PET-OMat-S (machine-learned potential) run on ThCr2Si2-type LaCo2Si2 [I4/mmm] finished: unit-cell volume = 161.3 Å³, number of atoms in the cell = 10
DFT (r2SCAN) run on Li2RhGe [F-43m] finished: unit-cell volume = 207.2 Å³, number of formula units Z = 4, volume per atom = 12.95 Å³